Simulation summary

Crystal & Space group & Case & Method & Remark & Result \\
\hline
SnInRhRu & F-43m & - & PET-OMat-S (machine-learned potential) & - & lowest zone-center optical phonon frequency (negative if imaginary) 141.4 cm⁻¹ \\
Cs2TeOF4 & Cmcm & p-type conduction & r2SCAN + SOC & The holes are so heavy that they may hop rather than move in bands, which the calculation assumes & max. power factor/τ (T = 300 K) 8.3 ×10¹⁰ W/(m K² s); max. power factor/τ (T = 600 K) 7.1 ×10¹⁰ W/(m K² s); max. power factor/τ (T = 900 K) 5.7 ×10¹⁰ W/(m K² s) \\
Ta2RaK2O7 & I4/mmm & - & r2SCAN & - & V_zz at the K nucleus -0.36 ×10²¹ V/m²; K-site field-gradient asymmetry parameter 0.00; modulus of the potassium nuclear quadrupole coupling e²Qq/h 0.532 MHz; highest zero-field quadrupole resonance frequency of the K nuclei 0.266 MHz; V_zz at the Ra nucleus 7.86 ×10²¹ V/m²; Ra-site field-gradient asymmetry parameter 0.00 \\
AlTc3W2 & P4/mmm & - & Ziman's formula (on r2SCAN's electron-phonon coupling, with PBEsol's spin-orbit correction) & - & phonon-limited TCR at 300 K 0.378 % per K \\
In5AgTe8 & P-42m & (101) slab, terminated by 2 Te, with 2 In beneath, from the bulk band edges & r2SCAN+rVV10 & - & E_vac − E_CBM 4.61 eV \\
CoCaSi & P4/nmm & - & r2SCAN+rVV10 & - & modulus of rigidity 40.2 GPa; Young modulus 93.9 GPa; Poisson coefficient 0.17; theoretical density 3.75 g/cm^3; bulk modulus under hydrostatic loading 27.5 GPa; universal elastic anisotropy index 5.5 \\
AuBiNa2Cl6 & P1 & - & r2SCAN+rVV10 & - & hole eff. mass (3° from [110]) 0.70 m_e; hole eff. mass (14° from [1−11]) 9.7 m_e; hole eff. mass (24° from [011]) 18 m_e \\
HgRb2Cs2Sb2 & R-3m & - & LDA & without LO-TO splitting & highest phonon wavenumber at q = 0 (without LO–TO splitting) 213 cm⁻¹ \\